Computed values

r²SCAN predicts that TaRu3B [No. 221] has a total magnetic moment of 0.00 μB per formula unit.